formula & symmetry & functional & result \\
\hline
MgBe2P2 & P-3m1 & SCAN & unit cell volume 70.80 Å³; number of atoms in the cell 5; volume per atom 14.16 Å³ \\
K$_{3}$PbSe$_{3}$ & C2/m & PET-MAD-S 1.6 (machine-learned potential) & unit cell volume 999.2 Å³; number of atoms in the cell 28 \\